Calculated properties

Crystal	Symmetry	Functional	Remark	Largest atomic moment [μB]	Magnetisation [T]	Size of the spin polarisation at Fermi level [%]	Lead of parallel spins over the best other order [meV per magnetic atom]
Ag1 Pd3	Cmmm	r2SCAN meta-GGA	the magnetic order is undecided	0.21	0.09	18	1